First-principles data

formula, space group, system, functional, remark, result
triclinic YNiZn11, "P-1, #2", "neutral Zn vacancy (V_{Zn}) (next to 10 Zn), simulation box of 26 atoms", r2SCAN, -, electronic DOS in a window of about ±0.4 eV centered on the Fermi energy 0.388 states/eV per atom
monoclinic Ca2RhSi2, "C2/m, #12", -, r2SCAN, -, interband part of Im ε(ω) at a photon energy of 3 eV 10; interband part of Im ε(ω) at a photon energy of 5 eV 6.1
NH4FePO4·H2O, Pc, -, r²SCAN+U+rVV10 and HSE06, signs depend on the cell's orientation, piezoelectric modulus e31 -0.19 C/m2; piezoelectric modulus e32 0.18 C/m2; piezoelectric modulus e33 -0.36 C/m2; piezoelectric modulus e35 0.02 C/m2
hexagonal ZnHf3N2, "P6_3/mmc, #194", -, r2SCAN, -, cell volume per atom 14.2 Å³/atom
monoclinic CoZr2S4(40-1) surface, "Cm, #8", "outermost layer 2 S, subsurface 2 Zr and, on the other side, outermost layer CoS2, subsurface Co", r2SCAN, -, averaged surface energy E_surf 0.46 J/m²; average isotropic surface stress (positive = tensile) 0.2 N/m
hexagonal Pt2Au7, "P-62m, #189", -, r2SCAN, -, average Bader volume per Pt atom 17.2 Å3; average Bader volume per Au atom 17.2 Å3
monoclinic Sr2Bi2O5, "P2_1/m, #11", -, "r²SCANh, of the electrons alone, at long wavelengths", -, Δn 0.148; RI 1.986
La4CoNi3, Pmm2, -, r2SCAN, -, compression modulus 50 GPa